DFT results

* HfZn3 in R-3m, rhombohedral: DFT (r2SCAN) volume of the conventional unit cell (hexagonal axes) 383.5 Å³, number of atoms in the cell 24
* Co2GaGe2 in P-3m1, trigonal: TM volume of the conventional unit cell 66.22 Å³, number of formula units Z 1
* Sn3C3Si2 in P3m1, trigonal: MACE-MPA-0 (machine-learned potential) volume of the conventional unit cell 137.9 Å³, number of atoms in the cell 8
* CoSe in P63/mmc: BLYP volume of the conventional unit cell (4 atoms) 62.98 Å³
* LuNi2Si2 in I4/mmm: DFT (r2SCAN) volume of the conventional unit cell 142.9 Å³, number of formula units Z 2, volume per atom 14.29 Å³
* rock-salt BP: GFN1-xTB (tight binding) volume of the conventional unit cell (Z = 4) 84.60 Å³
* ordered Mg0.75Cd0.25Se in Cmmm, orthorhombic: SevenNet-0 (machine-learned potential) volume of the conventional unit cell 347.0 Å³, number of atoms in the cell 16, volume per atom 21.69 Å³
* L10 VRh: DFT (r2SCAN) volume of the conventional unit cell 26.80 Å³, number of atoms in the cell 2, volume per atom 13.40 Å³
* PbPtSe3 in R-3, rhombohedral: r²SCAN+rVV10 volume of the conventional unit cell (hexagonal axes, 30 atoms) 774.3 Å³, volume per atom 25.81 Å³
* In4La2PtLi in Pm: MACE-MPA-0 (machine-learned potential) volume of the conventional unit cell (Z = 1) 195.7 Å³
* Co3Ga in P63/mmc, hexagonal: DFT (r2SCAN) volume of the conventional unit cell 91.04 Å³, number of atoms in the cell 8
* Cd2Sn2As3P in C2, monoclinic: DFT (PBE) volume of the conventional unit cell 457.0 Å³, number of formula units Z 2
* ordered CdSe0.5Te0.5 in P3m1, trigonal: DFT-LDA volume of the conventional unit cell (4 atoms) 122.0 Å³
* YGeBi in Cmcm: r²SCAN+rVV10 volume of the conventional unit cell 303.6 Å³, number of formula units Z 4, volume per atom 25.30 Å³
* Ti3Mo2Zr3C8 in P3m1: hybrid DFT (HSE06) volume of the conventional unit cell (16 atoms) 224.3 Å³, volume per atom 14.02 Å³
* Mn5Ga in Cmmm: N12 volume of the conventional unit cell (Z = 2) 133.4 Å³